LiAuF4 (lithium gold fluoride) (space group C2/c) / GW (G0W0 from r²SCAN) / calculated least direct gap 6.46 eV / quasiparticle weight at valence top 0.79 / quasiparticle weight at conduction bottom 0.81 / calculated band gap with spin-orbit coupling 6.35 eV / calculated least direct gap with spin-orbit coupling 6.37 eV
intermetallic CaMg4Cu (space group Pmma) / DFT (r2SCAN) / reflectance (450 nm) 80 % / reflectance (550 nm) 80 % / reflectance (633 nm) 79 % / reflectance (650 nm) 78 %
Sr2BN2Cl (space group Pnma), electrons / r²SCAN + SOC / Seebeck coefficient at 300 K (doping 1e+18 per cm³) -384 μV/K / Seebeck coefficient at 300 K (doping 1e+19 per cm³) -196 μV/K / Seebeck coefficient at 300 K (doping 1e+20 per cm³) -59 μV/K
intermetallic TiCr2Pt9 (space group P4/mmm) / AM05 / magnetic moment 0.46 μB/atom
intermetallic ZrTaRu2 (space group P4/mmm) / DFT (r2SCAN) / mean Bader charge (Zr) 1.57 e / mean Bader charge (Ta) 1.09 e / mean Bader charge (Ru) -1.33 e
InSnSb (indium tin antimonide) (space group P3m1), +0.75% [0001] uniaxial strain / DFT (PBEsol) / lowest optical phonon at the zone centre (negative if imaginary) 84.45 cm⁻¹
C35H27N3O2 (space group C2) / r²SCAN+rVV10 shifted to the HSE06 gap / refractive index at long wavelengths 1.78 / electronic permittivity 3.17 / refractive index at 589 nm 1.83 / birefringence at long wavelengths 0.098 / birefringence at 589 nm 0.112 / Abbe number 21
ordered Ca2Mg0.5Zn0.5 (space group P4/mmm) / DFT (r2SCAN) / colour CIELAB (L*) 86 / colour CIELAB (a*) 5 / colour CIELAB (b*) 14 / colour CIELAB (C*) 15
Zn4B6O12Te (space group I-43m) / DFT (r2SCAN) (remark: signs depend on the cell's orientation) / Pockels coefficient (r41) 0.25 pm/V
Sn2O3 (space group R-3), O vacancy / hybrid DFT (HSE06) (remark: further charges may be stable) / transition level above valence band (+2/0) 0.52 eV / transition level below conduction band (+2/0) 2.69 eV / transition level above valence band (0/-1) 2.39 eV / transition level below conduction band (0/-1) 0.83 eV / transition level above valence band (-1/-2) 2.60 eV / transition level below conduction band (-1/-2) 0.61 eV
intermetallic SrLa2Hg3 (space group P4/mmm), [100], [001] shear strain component = +4.5% / PET-MAD-S 1.6 (machine-learned potential) (remark: without LO-TO splitting) / highest zone-center phonon 115 cm-1
Sr2MnSbO6 (space group I4/m) / r²SCAN+U and HSE06 / static dielectric constant 17.0